At the r²SCAN level, the iron manganese silicide Fe2MnSi in P4/mmm, no. 123 shows an energy above the hull (EAH) of 41 meV atom⁻¹, a cohesion energy of 4.53 eV/atom, a density of states at the Fermi level of 0.30 per eV per atom, an unenhanced Sommerfeld coefficient γ of 2.84 mJ/(mol K²) and a density of 6.94 g/cc.
At the PBEsol+DMFT level, YScFe2CGe2 in Cm, no. 8 shows a Sommerfeld coefficient of 10.759 mJ/(mol K²).
According to r²SCAN, NiRh2Se2 in Ibam has an energy above the hull (EAH) of 72 meV atom⁻¹, a cohesion energy of 4.39 eV/atom, a density of states at the Fermi level of 0.39 per eV per atom, an unenhanced Sommerfeld coefficient γ of 4.55 mJ/(mol K²) and a density of 9.32 g/cc.
At the r²SCAN level, intermetallic Ta2CrRu in P4/mmm, no. 123 shows an energy above the hull (EAH) of 30 meV atom⁻¹, a cohesion energy of 6.68 eV/atom, a density of states at the Fermi level of 0.34 per eV per atom, an unenhanced Sommerfeld coefficient γ of 3.16 mJ/(mol K²), a density of 14.09 g/cc and a formation energy E_f calculated with spin–orbit coupling (SOC) of -0.269 eV/atom.